CdGeO3 (R-3c) by TASK -> electron effective mass m* 0.25 mₑ
La2Pd2O5 (P42/m) by r2SCAN -> electron effective mass m* 1.50 mₑ
gold(II) fluoride (I4/mcm) by r2SCAN -> electron effective mass m* 1.60 mₑ
HgNaS (C2/m) by r2SCAN -> electron effective mass m* 0.44 mₑ
pre-perovskite lead(II) titanate by AK13 -> electron effective mass m* 1.19 mₑ
CaFr$_{2}$H$_{4}$ (I4/mmm) by r2SCAN -> electron effective mass m* 0.59 mₑ
lead aluminate (P2$_{1}$/m) by PBEsol -> electron effective mass m* 0.87 mₑ
Tl4HClBr2 (P2/m) by r2SCAN (remark: doubtful) -> electron effective mass m* 0.29 mₑ
NaRhSe2 (P-3m1) by r2SCAN -> electron effective mass m* 0.31 mₑ
MgNH (P6/m) by r2SCAN -> electron effective mass m* 0.40 mₑ
TmTb$_{3}$Tl$_{4}$S$_{8}$ (R$\bar{3}$m) by r2SCAN+rVV10 -> electron effective mass m* 0.99 mₑ
InFeZn$_{3}$O$_{6}$ (R3m) by r2SCAN+U -> electron effective mass m* 1.20 mₑ
RbSb (P21/c) by r2SCAN+rVV10 -> electron effective mass m* 0.51 mₑ
BiSc$_{2}$NaO$_{6}$ (R3) by PBEsol -> electron effective mass m* 0.66 mₑ
CH$_{3}$CsN$_{2}$O (P2$_{1}$2$_{1}$2$_{1}$) by r2SCAN+rVV10 -> electron effective mass m* 0.81 mₑ
Al$_{3}$RhS$_{6}$ (R$\bar{3}$) by HISS -> electron effective mass m* 0.70 mₑ